DFT results

We ran HSE06 + spin-orbit coupling on holes in Nb2O5 [C2] and found that its Seebeck coefficient α for a doping density of 1e+18/cm³ at 600 K is 654 μV K⁻¹, its Seebeck coefficient α for a doping density of 1e+19/cm³ at 600 K is 457 μV K⁻¹, its Seebeck coefficient α for a doping density of 1e+20/cm³ at 600 K is 264 μV K⁻¹ and its Seebeck coefficient α for a doping density of 1e+21/cm³ at 600 K is 114 μV K⁻¹.
We ran r2SCAN+rVV10 on MnGaAlSe$_4$ [I$\bar{4}$, No. 82] and found that its formation energy from the elements is -0.88 eV atom⁻¹.
When Mg2CoGa3 [Cmcm] is calculated with r²SCAN, the absolute value of eQV_zz/h at the cobalt nucleus is 7.57 MHz and the highest zero-field quadrupole resonance frequency of the Co nuclei is 1.55 MHz.
We ran PBEsol+DMFT at 600 K with a fixed double counting on Ti$_4$CrMnInAl [R3m, No. 160] and found that its DMFT magnetic-ion character of the band-edge states (lesser of the two edge values, 0 if there is no gap or a broad band defines it) is 0.00 %.
When SrV$_2$SiO$_8$ [P$\bar{3}$, No. 147] is calculated with r²SCAN, the energy above the ground-state hull is 50 meV/atom, the cohesive energy E$_c$ is 6.03 eV atom⁻¹ and the density is 3.65 g/cc.
When PbFCl-type BaHBr(001)/cubic InP(110) is calculated with r2SCAN+rVV10, the work per unit area to separate the interface into two free surfaces is 0.219 J/m2, the shortest interfacial contact distance is 2.97 Å and the dipole potential step across the interface is -0.452 eV.
When V6Fe7 [R-3m] is calculated with r²SCAN, the largest local moment is 2.28 μ_B, the magnetisation μ$_{0M}$ is 0.57 T, the modulus of the electron spin polarization P(E$_F$) is 24 % and the energy of the lowest non-ferromagnetic order relative to the ferromagnetic state is -13 meV per magnetic atom.
When SrPr2Si2S8 [Cc] is calculated with r²SCAN, the volume per atom is 24.6 Å³/atom.
When NaLi$_2$PbF$_8$ [P2/m, No. 10] is calculated with r²SCAN, the total spin magnetic moment with spin-orbit coupling is 1.00 μB per formula unit.
We ran r2SCAN + spin-orbit coupling on PdGeS [Pca21] (remark: The undoped crystal's own electrons and holes change the coefficient by 10 μV/K or more up to 10¹⁸ per cm³ at 300 K, up to 10¹⁹ at 600 K and up to 10²⁰ at 900 K, and the second set's often at heavier doping and lower temperature too. Those values, of which some even have their sign reversed, hang on the gap, and on giving electrons and holes the same relaxation time. r2SCAN usually makes a gap too narrow. HSE06 gives these bands a gap of 0.46 eV) and found that its undoped Seebeck coefficient at 300 K is -220 μV K⁻¹, its undoped Seebeck coefficient at 600 K is -128 μV K⁻¹ and its undoped Seebeck coefficient at 900 K is -93 μV K⁻¹.
When TlBa$_2$IrTa$_2$O$_9$ [P$\bar{3}$m1, No. 164] is calculated with HSE, the calculated band gap E$_g$ is 3.08 eV.
When Pu$_3$F$_8$ [Pm$\bar{3}$m, No. 221] is calculated with r2SCAN+U, the real part of the dielectric constant at a wavelength of 633 nm is 2.7 and the ε″(633 nm) is 0.32.
When ordered RbCd$_{0.5}$Zn$_{0.5}$P [P$\bar{6}$m2, No. 187] is calculated with r2SCAN+rVV10, the first-neighbor distance r(Cd–P) is 2.46 Å, the first-neighbor distance r(Zn–P) is 2.46 Å and the first-neighbor distance r(Rb–Zn) is 3.60 Å.
We ran r²SCAN on the (01$\bar{1}$2) surface plane of Nb$_7$Co$_6$ [R$\bar{3}$m, No. 166] and found that its surface energy per unit area is 2.73 J/m2.
When Ba$_4$SbAsI$_2$ [P2/m, No. 10] is calculated with HSE, the calculated band gap E$_g$ is 1.49 eV.
We ran HSE06 + spin-orbit coupling on holes in Mg2HgZn2Se5 [I-4m2] and found that its peak relaxation-time-normalized power factor at 300 K with S at least 100 μV K⁻¹ in absolute value is 7.4 ×10¹⁰ W/(m K² s).
We ran r2SCAN+rVV10 on a HfSiS contact to single-layer MoTe$_2$ and found that its rigid work of separation is 0.307 J/m2, its vertical distance between the monolayer and the surface is 3.505 Å, its work function Φ of the contact is 4.728 eV and its vacuum level shift on adding the 2D layer is -0.018 eV.
When conduction-band electrons in BaGe$_2$P$_2$ [P4$_2$mc, No. 105] is calculated with r2SCAN + spin-orbit coupling (remark: The undoped crystal's own electrons and holes change the coefficient by 10 μV/K or more up to 10¹⁸ per cm³ at 900 K, and the second set's often at heavier doping and lower temperature too. Those values hang on the gap, and on giving electrons and holes the same relaxation time. r2SCAN usually makes a gap too narrow. HSE06 gives these bands a gap of 1.25 eV), the Seebeck coefficient α for a doping density of 1e+18/cm³ at 900 K is -551 μV K⁻¹, the Seebeck coefficient α for a doping density of 1e+19/cm³ at 900 K is -449 μV K⁻¹, the Seebeck coefficient α for a doping density of 1e+20/cm³ at 900 K is -257 μV K⁻¹ and the Seebeck coefficient α for a doping density of 1e+21/cm³ at 900 K is -88 μV K⁻¹.
We ran r²SCAN on BaPd$_2$In$_2$ [I4/mmm, No. 139] and found that its Ba 5d partial density of states at the Fermi level per eV per Ba atom is 0.49, its Pd 4d partial density of states at the Fermi level per eV per Pd atom is 0.18, its In 5s partial density of states at the Fermi level per eV per In atom is 0.048 and its In 5p partial density of states at the Fermi level per eV per In atom is 0.62.
When Sr$_2$GaAlSe$_5$ [Cmc2$_1$, No. 36] is calculated with r2SCAN+rVV10, the number of electrons in occupied 4s states per Ga atom is 1.0, the centroid of the occupied Ga 4s PDOS (E$_{VBM}$ = 0) is -7.11 eV, the number of electrons in occupied 4p states per Ga atom is 1.8, the number of electrons in occupied 3p states per Al atom is 1.7, the number of electrons in occupied 4p states per Se atom is 4.9 and the centroid of the occupied Se 4p PDOS (E$_{VBM}$ = 0) is -2.02 eV.
We ran MACE-MPA-0 (machine-learned potential) on CrPd$_5$Cu$_2$ [I4/mmm, No. 139] (remark: not the ground state) and found that its K$_0$ is 145 GPa.
We ran r2SCAN+rVV10 on BaSn$_2$Bi [Cmcm, No. 63] and found that its V$_{zz}$(Bi) is 64.7 ×10²¹ V/m², its η$_Q$(Bi) is 0.58, its absolute value of eQV_zz/h at the bismuth nucleus is 660 MHz and its highest zero-field quadrupole resonance frequency of the Bi nuclei is 107 MHz.
When the (100) surface of Nb3Al2 [P4/mbm] (10.4 Å film) is calculated with r²SCAN, the DOS within ~0.2 eV of E$_F$ is 0.719 states/eV per atom.
We ran r2SCAN+rVV10 on Ba$_2$PtBi$_5$ [I4mm, No. 107] and found that its reflectance at 450 nm is 50 %, its reflectance at 550 nm is 56 %, its reflectance at 633 nm is 56 % and its reflectance at 650 nm is 56 %.
We ran r²SCAN on LuSbO4 [I41/a] and found that its formation energy from the elements is -2.55 eV atom⁻¹.
When TaRh (phase not stated) is measured, the band gap is 0 eV (a metal, no gap). When TaRh [Pm$\bar{3}$m, No. 221] is calculated with HSE, the calculated band gap E$_g$ is 0.00 eV.
When Cs$_2$VTe$_3$ [Cmcm, No. 63] is calculated with r2SCAN+rVV10, the number of electrons in occupied 5p states per Te atom is 4.8 and the centroid of the occupied Te 5p PDOS (E$_{VBM}$ = 0) is -1.99 eV.
We ran r²SCAN on Hf5Fe4In [P4/mmm] and found that its N(E$_F$) is 0.47 per eV per atom.
When Si(110) contacted by CoSi$_2$, with Ge segregation is calculated with r2SCAN with HSE06 band edges (remark: this method failed a lab check: a barrier's change on adding atoms), the n-type barrier height is 0.534 eV and the p-type barrier height is 0.585 eV.
When Cu$_2$MgGeSe$_4$ [I$\bar{4}$2m, No. 121] (evaluated at temperature T = 300 K) is calculated with r²SCAN, the a-axis phonon thermal conductivity κ$_{ph}$ is 5.1 W/mK, the κ$_{lat}$ (b axis) is 5.1 W/mK and the κ$_{ph}$ ∥ c is 4.4 W/mK.
When ScHfAu$_2$ [Fm$\bar{3}$m, No. 225] is calculated with DFT-LDA (remark: doubtful: it includes the strain energy of another functional's geometry), the formation energy from the elements is -0.66 eV atom⁻¹.
When TlBiS$_2$ [R$\bar{3}$m, No. 166] (pressure: 1 GPa) is calculated with r²SCAN, the lowest optical phonon frequency at Γ (imaginary shown as negative) is 41.90 1/cm.